Crystal & Symmetry & Case & Theory & Result \\
\hline
Cu2ZnGeSe2S2 & Pmn21 & F on S's site, site 2a at 0 0.34 0.11, in the growth that favours it most & r²SCAN with HSE06 band edges & defect formation energy of the +1 charge state for E_F at the valence band edge 0.89 eV; defect formation energy of the 0 charge state for E_F at the valence band edge 1.74 eV; defect formation energy of the -1 charge state for E_F at the valence band edge 2.35 eV \\
columbite-type ZnV2O6 & - & H_i, defect formation energy minimized over growth conditions & r²SCAN with HSE06 band edges & defect formation energy of the +1 charge state for E_F at the valence band edge -2.18 eV; defect formation energy of the 0 charge state for E_F at the valence band edge 0.45 eV \\